Computed values

Q: What does r2SCAN meta-GGA give for Ga2Al3P3Sb2 in Imm2?
A: The unit cell volume (20 atoms) is 472.4 Å³ and the volume per atom is 23.62 Å³.

Q: What does DFT (PBEsol) give for Na2S in Pnma, orthorhombic?
A: The cell volume V is 252.2 Å³ and the number of atoms in the cell is 12.

Q: What does DFT (PBEsol) give for Pd2ZrGa in Fm-3m?
A: The volume of the conventional unit cell is 258.6 Å³ and the number of formula units Z is 4.

Q: What does r2SCAN meta-GGA give for Mg2NbN3 in C2/c, monoclinic?
A: The cell volume V (Z = 4) is 294.2 Å³.

Task: estimate the DFT (PBEsol) result for B2AlSb3 in I-4m2, tetragonal.
Answer: volume of the unit cell 256.7 Å³ and number of formula units Z 2

Task: estimate the r2SCAN meta-GGA result for TiGa3Si2 in P6/mmm, hexagonal.
Answer: unit cell volume 186.6 Å³, number of formula units Z 2 and volume per atom 15.55 Å³

Task: estimate the WC result for C15 Laves phase TaV2.
Answer: unit cell volume 353.9 Å³, number of atoms in the cell 24 and volume per atom 14.74 Å³

Task: estimate the DFT-LDA result for VP2 in C2/m, monoclinic.
Answer: unit cell volume 156.9 Å³ and number of atoms in the cell 12

Q: What does HSE06 hybrid DFT give for TaCuGeSi in P4/nmm?
A: The unit cell volume is 116.1 Å³, the number of atoms in the cell is 8 and the volume per atom is 14.51 Å³.

Q: What does HSE06 hybrid DFT give for Zr2Zn2GaGe in P-6m2, hexagonal?
A: The cell volume is 102.6 Å³, the number of atoms in the cell is 6 and the volume per atom is 17.10 Å³.

Q: What does DFT (PBE) give for PrBi2O4I in P4/mmm, tetragonal?
A: The cell volume is 159.6 Å³ and the number of formula units Z is 1.

Task: estimate the r2SCAN meta-GGA result for LiPt2CdGa2 in P-3m1, trigonal.
Answer: cell volume V 94.20 Å³ and number of atoms in the cell 6